formula & method & conduction band offset of ZnSe$_{0.8125}$Te$_{0.1875}$ with respect to MgS [eV] & valence band offset of MgS with respect to ZnSe$_{0.8125}$Te$_{0.1875}$ [eV] & calculated band gap of MgS [eV] & calculated band gap of ZnSe$_{0.8125}$Te$_{0.1875}$ [eV] \\
\hline
MgS–ZnSe$_{1-x}$Te$_x$ (x = 0.1875) heterointerface, strained to GaAs (001) & HSE06 + SOC & -0.484 & -2.044 & 4.534 & 2.006 \\